formula	symmetry	method	density of states at the Fermi energy [per eV per atom]
Zr2FeIr	Fm-3m	r²SCAN	0.44
Sr2Pd4ZnSb3	P-4m2	r²SCAN	0.40
Y4SbPS2	P2/m	r²SCAN	0.35
Nb12VAl3	Pmmm	r²SCAN	1.05
rhombohedral Ca3Cu7Ag2	R-3m, rhombohedral	r²SCAN	0.34
tetragonal YSc2Ag	P4mm, tetragonal	r²SCAN	0.86
Ti6AlBi2	P-62m	r²SCAN	0.25
hexagonal PdIn6Bi2	P-62m, hexagonal	r²SCAN+rVV10	0.39
orthorhombic La3Ru	Pnma, orthorhombic	r²SCAN	1.04
YMgAlGe2	P3m1	r²SCAN	0.13
orthorhombic Mg2Ag5Au	Pbam, orthorhombic	r²SCAN	0.30
V2Fe3Si	P63/mmc	r²SCAN	0.96